ScRhSnAl4 (P4/mmm), on the lattice of ScRhGaAl4 / PET-OMat-S (machine-learned potential) / compression modulus: 123 GPa
BiGaCr2S6 (P21/m) / DFT-r2SCAN / compression modulus: 51 GPa
Ni8FeLaGe4 (No. 140) / DFT-r2SCAN / compression modulus: 163 GPa
Hf4FeCuP2 (Pm) / PET-OMat-S (machine-learned potential) / compression modulus: 156 GPa